Crystal  Symmetry  Functional  Result
AuGaLiY  F-43m  HSE06 hybrid DFT  unit cell volume 315.5 Å³; number of formula units Z 4
MoW3  Immm  DFT (PBEsol)  unit-cell volume 124.8 Å³; number of formula units Z 2; volume per atom 15.60 Å³
Ge3Pb4Si  R3m  HSE06 hybrid DFT  volume of the unit cell (hexagonal axes) 723.8 Å³; number of formula units Z 3
Zr2RuSb2  R3m  r2SCAN meta-GGA  unit-cell volume (hexagonal axes) 348.6 Å³; number of formula units Z 3
CdCl2F2Na2  P4/mmm  DFT-LDA  cell volume (Z = 1) 154.9 Å³
BNa3Pt2  P4/mbm  r2SCAN meta-GGA  unit cell volume (Z = 2) 317.9 Å³
PdS4Se2Ta2  C2/m  r2SCAN+rVV10  unit cell volume 367.2 Å³; number of formula units Z 2
Ba3PbS  Pm-3m  r2SCAN meta-GGA  volume of the unit cell (5 atoms) 218.3 Å³
LaPdSr3  I4mm  WC  unit cell volume (10 atoms) 398.8 Å³
Cl2Hg3O2  I213  r2SCAN+rVV10  unit cell volume (Z = 4) 636.7 Å³
U2RuC2  I4/mmm  DFT (PBEsol)  cell volume 142.1 Å³; number of atoms in the cell 10; volume per atom 14.21 Å³
CsIr4Ga2Ge2  I4/mmm  r2SCAN+rVV10  unit cell volume 349.2 Å³; number of formula units Z 2
KO2RbZn  I4mm  r2SCAN+D3(BJ)  conventional cell volume 211.3 Å³; number of atoms in the cell 10
B4Mo3Nb  Amm2  r2SCAN meta-GGA  unit-cell volume 169.0 Å³; number of formula units Z 2; volume per atom 10.56 Å³
As4PdSr3  Immm  HSE06 hybrid DFT  volume of the unit cell (16 atoms) 436.4 Å³; volume per atom 27.28 Å³
ClLaPo  P4/nmm  r2SCAN+rVV10  unit cell volume 177.7 Å³; number of formula units Z 2